rock-salt YN in Fm-3m by HSE06 → unit cell volume (Z = 4) 116.4 Å³
In2Te5 in C2/m by HSE06+D3 → unit cell volume (Z = 2) 495.6 Å³
CaScAl4 in Pmma by r²SCAN → unit cell volume (Z = 2) 233.6 Å³
NiAs-type CoAs by r2SCAN+rVV10 → unit cell volume (4 atoms) 53.28 Å³
monoclinic BiAgTl2F6 in No. 12 by r²SCAN → unit cell volume 377.4 Å³, number of atoms in the cell 20
tetragonal TaLuO4 in No. 88 by r2SCAN+rVV10 → unit cell volume 281.0 Å³, number of atoms in the cell 24
B3 BeSe by r²SCAN → unit cell volume (Z = 4) 137.5 Å³, volume per atom 17.19 Å³
orthorhombic I by r2SCAN+D3 → unit cell volume 333.2 Å³, number of atoms in the cell 8